When a fcc Au (111)/cubic PoO2 (111) stack is calculated with r2SCAN+rVV10 (remark: this method failed a lab check: work of separation), the work per unit area to separate the interface into two free surfaces is 0.689 J/m^2.
We ran r2SCAN+U on MnTiMoO6 [P42nm] (remark: has imaginary modes) and found that its frequency of the most unstable phonon mode is -163 1/cm and its maximum phonon wavenumber is 805 1/cm.
When SrFeB [P4/nmm] is calculated with r2SCAN+rVV10, the unscreened intraband plasma energy is 2.23 eV, the minimum unscreened plasma energy over polarizations is 0.30 eV, the lowest plasmon energy ħω_pl is 11.23 eV, the solar absorptivity of the opaque material is 59 %, the light transmittance τv of a 10 nm layer is 47 % and the width of the photon-energy range with hyperbolic dispersion is 0.09 eV.
We ran r²SCAN on Cu2Sb-type MnAlGe [P4/nmm] and found that its E_f is -0.20 eV/atom.
We ran r²SCAN on cubic AlAgYLa [F-43m] and found that its interband contribution to ε2 at 0.5 eV is 34, its interband contribution to ε2 at 0.75 eV is 63, its interband contribution to ε2 at 1 eV is 33, its interband contribution to ε2 at 1.25 eV is 24, its interband contribution to ε2 at 1.5 eV is 23 and its interband contribution to ε2 at 2 eV is 17.
When the Al0.8125Ga0.1875As0.6875P0.3125/Al0.5625Ga0.4375As0.3125P0.6875 heterojunction on a (001) In0.375Al0.625P substrate is calculated with HSE06 + spin-orbit coupling, the conduction band offset (Al0.5625Ga0.4375As0.3125P0.6875 relative to Al0.8125Ga0.1875As0.6875P0.3125) is -0.044 eV, the valence band offset (Al0.8125Ga0.1875As0.6875P0.3125 relative to Al0.5625Ga0.4375As0.3125P0.6875) is -0.036 eV, the calculated band gap Eg of Al0.8125Ga0.1875As0.6875P0.3125 is 1.966 eV and the calculated band gap Eg of Al0.5625Ga0.4375As0.3125P0.6875 is 1.886 eV.
When cubic RhAsSe [P213] is calculated with r²SCAN (remark: signs depend on the cell's orientation), the e14 is 0.16 C m⁻².
When monoclinic NaZnB3H12 [P21/c] is calculated with r²SCAN, the me*[010] is 0.81 m0, the electron m* at 9° relative to the c axis is 1.2 m0 and the mn* at 9° to the bc-plane normal is 11 m0.
We ran r²SCAN on tetragonal Pt5MgTe [P4/mmm] and found that its interband contribution to ε2 at 0.5 eV is 51, its interband contribution to ε2 at 0.75 eV is 58, its interband contribution to ε2 at 1 eV is 53, its interband contribution to ε2 at 1.25 eV is 77, its interband contribution to ε2 at 1.5 eV is 66 and its interband contribution to ε2 at 2 eV is 33.
We ran r²SCAN on tetragonal Pd4Ba2Ge3As [P-4m2] and found that its magnitude of the As quadrupole coupling constant is 96.0 MHz and its highest pure quadrupole resonance frequency of arsenic is 48.0 MHz.
We ran HSE on monoclinic TaPbF7 [P21/m] and found that its calculated band gap is 6.81 eV.
We ran PET-OMAD-S (machine-learned potential) on tetragonal Hg2Au4Ca [I4/mmm] and found that its average volume per atom is 20.1 Å3/atom.
We ran r2SCAN+U on monoclinic VTaO4 [P2/c] and found that its elastic shear modulus is 90.6 GPa, its Young's modulus is 239 GPa, its Poisson ratio is 0.32, its density is 7.48 g cm⁻³, its bulk modulus B is 219 GPa and its universal anisotropy index A^U is 0.33.
We ran HSE on triclinic FrSb2S4 [P-1] and found that its calculated band gap is 1.96 eV.
We ran r2SCAN with HSE06 band edges on a V_Sn center in wurtzstannite SnZnCu2S4 (at the defect's most favorable μ limit) and found that its formation energy at the VBM for charge state 0 is 3.52 eV.
When trigonal FeNaCs2I6 [P-3m1] is calculated with r²SCAN, the net magnetization is 0.50 μB per atom.